Within AM05, monoclinic ZrMnIn$_3$ (P2/m, no. 10) (remark: not the ground state; doubtful: it includes the strain energy of another functional's geometry) is found to have a mixing enthalpy with respect to P4/m Mn$_2$In$_3$ and P4/m Zr$_2$In$_3$ of -1.763 meV atom⁻¹.